Crystal, Symmetry, System, Method, Remark, Result
orthorhombic MnVSbO6, Pbcn, -, r²SCAN+U, -, stiffness coefficient c44 77.3 GPa; stiffness coefficient c55 96.1 GPa; stiffness coefficient c66 54.8 GPa
monoclinic PrCuSe2, P2_1/c, -, HSE06, 4f levels left out, calculated E_gap 1.60 eV
tetragonal CaSb2P, P4mm, -, r²SCAN+rVV10, -, "resistivity × MFP, worst axis 150 ×10⁻¹⁶ Ω m²"
monoclinic BaPO3F, P2_1/c, -, r²SCAN, -, VB1–VB2 splitting 0.00 eV
monoclinic Co2NiIr, P2/m, -, r²SCAN, -, electronic density of states N(E_F) with SO coupling 1.02 per eV per atom; spin-orbit-corrected cohesive energy E_coh 5.03 eV/atom
BaZrPd2Sb2, P-3m1, -1.5% biaxial strain in the (0001) plane, r²SCAN, -, unit-cell edge length a 4.512 angstrom; unit-cell edge length c 8.358 angstrom; crystal density 7.717 g cm⁻³; mean nearest-neighbor separation 2.852 angstrom; min. Sb–1NN distance 2.689 angstrom; first-shell Sb bond distance (max.) 3.494 angstrom
trigonal Ni4Cu5Sn3, P3m1, +1% biaxial strain in the (11-20) plane, HSE06, -, N(E) within ~0.4 eV of E_F 0.329 states/eV per atom; strain energy 1.840 meV atom⁻¹; average in-plane stress (tensile positive) 2.154 GPa
ZrOs on SiGe(110), -, -, r²SCAN, -, interface energy per unit area 0.33 J m⁻²